Computed values

BrS2SbSn (space group P21/m) by r2SCAN+rVV10 -> effective hole mass along a direction 6° from the a axis 0.87 m_e, effective mass of holes in the b direction 2.8 m_e, effective mass of holes at 6° to the ab-plane normal 3.2 m_e
Ca2MnCr2O8·2H2O (space group P-1) by r2SCAN+U -> hole mass 20° off [111] 5.8 m_e, hole mass 11° off [1−1−1] 26 m_e, hole mass 17° off [01−1] 46 m_e
LiCrV(PO4)2(OH)2 (space group P1) by r2SCAN+U -> effective hole mass along a direction 2° from the a axis 1.8 m_e, mh* (11° from b*) 6.5 m_e
thallium plutonium chloride (Tl2PuCl6) (space group C2/m) by r2SCAN+rVV10 -> effective mass of holes at 16° to the ab-plane normal 5.4 m_e, effective mass of holes in the b direction 16 m_e, effective hole mass along a direction 16° from the a axis 34 m_e
groatite (CaH2Mn2NaO12P3) by r2SCAN+U -> effective mass of holes in the b direction 1.6 m_e, mh* along c 6.6 m_e
Fr2MnS2 (space group Ibam) by r2SCAN+rVV10 -> mh* along c 3.1 m_e, effective hole mass parallel to a 16 m_e, effective mass of holes in the b direction 34 m_e
potassium zinc plutonium selenide (KZnPuSe3) (space group Cmcm) by r2SCAN+rVV10 -> mh* along c 0.42 m_e, effective hole mass parallel to a 2.3 m_e
C6H6Br3N (space group P21/m) by r2SCAN+rVV10 -> effective hole mass along a direction 9° from the a axis 1.5 m_e, effective mass of holes in the b direction 2.2 m_e, effective mass of holes at 9° to the ab-plane normal 11 m_e
CMnNa2O7Si (space group P21/m) by r2SCAN+U -> effective mass of holes in the b direction 1.5 m_e, effective hole mass parallel to a 20 m_e
GaIS (space group Pca21) by r2SCAN+rVV10 -> mh* along c 1.8 m_e, effective hole mass parallel to a 2.0 m_e, effective mass of holes in the b direction 13 m_e
francium nickel fluoride (Fr3Ni2F7) (space group I4/mmm) by r2SCAN+U -> ab-plane hole mass 2.6 m_e
Na2Lu3(TeO3)4I3 (space group P2/c) by r2SCAN -> effective mass of holes in the b direction 0.51 m_e, mh* along c 0.56 m_e
HO7RbS2 (space group P21/c) by r2SCAN -> effective mass of holes in the b direction 47 m_e
LaMo2O6 (space group P21) by r2SCAN+U -> effective mass of holes in the b direction 3.9 m_e, m*h (∥ [101]) 4.8 m_e
potassium sodium hafnium sulfide (KNaHfS3) (space group C2/m) by r2SCAN -> effective mass of holes in the b direction 0.63 m_e, effective hole mass parallel to a 0.98 m_e, effective hole mass along the ab-plane normal 10 m_e
iron tin fluoride (FeSn2F11) (space group Ibam) by r2SCAN+U -> effective mass of holes in the b direction 4.7 m_e, effective hole mass parallel to a 12 m_e, mh* along c 14 m_e